First-principles data

HSE06 hybrid DFT gives an O-on-S antisite in CuGaO3SSr2 (P4/nmm) (remark: further charges may be stable) a transition level ε(0/-2) measured from the VBM of 1.45 eV and a transition level ε(0/-2) measured down from the CBM of 0.61 eV. r2SCAN with HSE06 band edges gives a S interstitial in P2S8Zn3 (P-4n2) (remark: further charges may be stable) a transition level ε(+2/0) measured from the VBM of 0.56 eV, a transition level ε(+2/0) measured down from the CBM of 2.90 eV, a transition level ε(0/-2) measured from the VBM of 2.69 eV and a transition level ε(0/-2) measured down from the CBM of 0.77 eV. HSE06 hybrid DFT predicts that a Ti-on-Sr antisite in O3SrTi (Imma) (remark: further charges may be stable; By its imaginary polar vibration the perfect crystal would distort at 0 K, and these numbers are for the undistorted form) has a transition level ε(+2/+1) measured from the VBM of 2.50 eV and a transition level ε(+2/+1) measured down from the CBM of 0.88 eV. DD-RSH-CAM predicts that As on Zr's site in monoclinic ZrO2 (P21/c) has a transition level ε(+1/-1) measured from the VBM of 3.02 eV and a transition level ε(+1/-1) measured down from the CBM of 3.25 eV. HSE06 hybrid DFT predicts that Al replacing Hf paired with Ta replacing Hf in monoclinic HfO2 has a transition level ε(+1/0) measured from the VBM of 0.61 eV, a donor ionization energy (+1/0) of 5.07 eV, an acceptor ionization energy (0/-1) of 4.85 eV, a transition level ε(0/-1) measured down from the CBM of 0.84 eV, a transition level ε(-1/-2) measured from the VBM of 5.37 eV and a transition level ε(-1/-2) measured down from the CBM of 0.32 eV. r2SCAN with HSE06 band edges gives Li replacing Mg in Mg2N3Ta (C2/m) (Wyck. 2d, x/a = 0, y/b = 0.5, z/c = 0.5) an acceptor ionization energy (0/-1) of 0.00 eV and a transition level ε(0/-1) measured down from the CBM of 2.13 eV. r2SCAN with HSE06 band edges predicts that Al replacing Sn in O20Sn9Ti (C2/m) (Wyckoff site 2c, atomic coordinates 0, 0, 0.5) (remark: further charges may be stable) has an acceptor ionization energy (0/-1) of 0.90 eV and a transition level ε(0/-1) measured down from the CBM of 2.37 eV. r2SCAN with HSE06 band edges predicts that an interstitial H atom in Ag2AlGaS4 (I-4) has a transition level ε(+1/-1) measured from the VBM of 1.89 eV and a transition level ε(+1/-1) measured down from the CBM of 0.82 eV. HSE06 hybrid DFT gives F replacing Se in AuBaLaSe2Te (Cmcm) a transition level ε(+1/-1) measured from the VBM of 1.25 eV and a transition level ε(+1/-1) measured down from the CBM of 0.51 eV. r2SCAN with HSE06 band edges gives interstitial Cd in CsCdP3O9 (Pnma) (remark: further charges may be stable) a transition level ε(+2/+1) measured from the VBM of 2.81 eV, a transition level ε(+2/+1) measured down from the CBM of 3.61 eV, a transition level ε(+1/0) measured from the VBM of 3.40 eV and a donor ionization energy (+1/0) of 3.02 eV. DD-RSH-CAM predicts that F on Se's site in rock-salt BaSe (Fm-3m) has a transition level ε(+1/0) measured from the VBM of 3.40 eV and a donor ionization energy (+1/0) of 0.04 eV. HSE06 hybrid DFT predicts that B on Si's site next to Si on N's site in beta-Si3N4 (P63/m) (remark: B_Si–Si_N(0) can rearrange into a lower defect; B_Si–Si_N(-2) can rearrange into a lower defect; B_Si–Si_N can rearrange into a lower defect) has a transition level ε(0/-2) measured from the VBM of 3.99 eV and a transition level ε(0/-2) measured down from the CBM of 1.78 eV. r2SCAN+rVV10 with HSE06 band edges predicts that In on Sn's site in SnGeS3 (P21/c) has a transition level ε(+1/0) measured from the VBM of 0.76 eV, a donor ionization energy (+1/0) of 1.40 eV, an acceptor ionization energy (0/-1) of 0.87 eV and a transition level ε(0/-1) measured down from the CBM of 1.30 eV. HSE06 hybrid DFT predicts that Zr on Lu's site in Lu3B5O12 (Pmna) (site 4e at 0.13 0 0) has a transition level ε(+1/0) measured from the VBM of 4.82 eV and a donor ionization energy (+1/0) of 2.35 eV. r2SCAN meta-GGA predicts that N replacing O paired with Sr replacing La in hexagonal La2O3 (remark: N_O–Sr_La(+6) may not be converged; the host may rearrange around N_O–Sr_La(+4); N_O–Sr_La(+4) may not be converged) has a transition level ε(+6/+4) measured from the VBM of -0.32 eV. DD-RSH-CAM predicts that a F interstitial in F13Hf2Na5 (C2/m) (remark: further charges may be stable) has a transition level ε(+1/0) measured from the VBM of 2.35 eV, a donor ionization energy (+1/0) of 11.20 eV, an acceptor ionization energy (0/-1) of 5.30 eV and a transition level ε(0/-1) measured down from the CBM of 8.25 eV. r2SCAN with HSE06 band edges predicts that Cu on Ti's site in tetragonal BaTiO3 (P4mm) (remark: further charges may be stable; By its imaginary polar vibration the perfect crystal would distort at 0 K, and these numbers are for the undistorted form) has a transition level ε(-1/-2) measured from the VBM of 1.18 eV, a transition level ε(-1/-2) measured down from the CBM of 2.14 eV, a transition level ε(-2/-3) measured from the VBM of 2.59 eV and a transition level ε(-2/-3) measured down from the CBM of 0.72 eV. DD-RSH-CAM predicts that a Zn-on-S antisite in BeS4Zn3 (I-42m) has a transition level ε(+2/+1) measured from the VBM of 2.46 eV, a transition level ε(+2/+1) measured down from the CBM of 2.22 eV, a transition level ε(+1/0) measured from the VBM of 2.79 eV, a donor ionization energy (+1/0) of 1.89 eV, an acceptor ionization energy (0/-1) of 3.43 eV and a transition level ε(0/-1) measured down from the CBM of 1.25 eV. r2SCAN+rVV10 with HSE06 band edges gives a Ge-on-S antisite in beta-GeS2 (P21/c) (crystallographic site 4e, x/a = 0.33, y/b = 0.03, z/c = 0.8) a transition level ε(+2/0) measured from the VBM of 0.94 eV, a transition level ε(+2/0) measured down from the CBM of 2.53 eV, a transition level ε(-1/-2) measured from the VBM of 2.48 eV and a transition level ε(-1/-2) measured down from the CBM of 0.99 eV. DD-RSH-CAM gives an O vacancy in AgAlCd2O4 (I-42m) (remark: further charges may be stable) a transition level ε(+2/0) measured from the VBM of 1.78 eV and a transition level ε(+2/0) measured down from the CBM of 0.68 eV. r2SCAN with HSE06 band edges gives an interstitial H atom in Cu3PS2Se2 (Pmn21) a transition level ε(+1/-1) measured from the VBM of 0.71 eV and a transition level ε(+1/-1) measured down from the CBM of 0.87 eV. r2SCAN with HSE06 band edges predicts that Mg vacancy in MgB7 (Imma) (site 4e at 0 0.25 0.63) has an acceptor ionization energy (0/-1) of 0.70 eV, a transition level ε(0/-1) measured down from the CBM of 1.46 eV, a transition level ε(-1/-2) measured from the VBM of 1.07 eV and a transition level ε(-1/-2) measured down from the CBM of 1.09 eV. DD-RSH-CAM predicts that an O interstitial in beta-Lu2O7Si2 has a transition level ε(+2/+1) measured from the VBM of 1.12 eV, a transition level ε(+2/+1) measured down from the CBM of 7.42 eV, a transition level ε(+1/0) measured from the VBM of 2.72 eV, a donor ionization energy (+1/0) of 5.82 eV, an acceptor ionization energy (0/-1) of 4.31 eV and a transition level ε(0/-1) measured down from the CBM of 4.24 eV. r2SCAN meta-GGA predicts that substitutional Ag in c-Si has a transition level ε(+1/0) measured from the VBM of 0.06 eV, an acceptor ionization energy (0/-1) of 0.57 eV and a transition level ε(-1/-2) measured from the VBM of 0.91 eV. In experiments on Si (Fd-3m), the defect level above the valence band is 0.405 eV (for Ag, donor) and the defect level above the valence band is 0.34 eV (for Ag, 300 K, acceptor).